Computed values

Task: estimate the r²SCAN result for Pr2WN4 (No. 227).
Answer: conventional cell volume (Z = 8) 897.7 Å³

Q: What does r²SCAN give for NiRhSb2 (Pnnm)?
A: The conventional cell volume is 146.1 Å³, the number of atoms in the cell is 8 and the volume per atom is 18.26 Å³.

Task: estimate the GGA-PBE result for TaRu3N4 (No. 164).
Answer: conventional cell volume 87.17 Å³ and number of atoms in the cell 8

Task: estimate the vdW-DF3-opt1 result for Ti2N2O (No. 139).
Answer: conventional cell volume (Z = 2) 140.3 Å³

Task: estimate the HSE result for SnP2S6 (No. 146).
Answer: conventional cell volume (hexagonal axes, Z = 3) 704.7 Å³

Task: estimate the vdW-DF2 result for KY(TeO3)2 (Pnma).
Answer: conventional cell volume 757.2 Å³ and number of formula units Z 4

Task: estimate the HSE result for γ-Fe2SiO4.
Answer: conventional cell volume (Z = 8) 557.8 Å³

Q: What does GGA-PBEsol give for CaAuAl4Ge2 (No. 166)?
A: The conventional cell volume (hexagonal axes, 24 atoms) is 480.5 Å³ and the volume per atom is 20.02 Å³.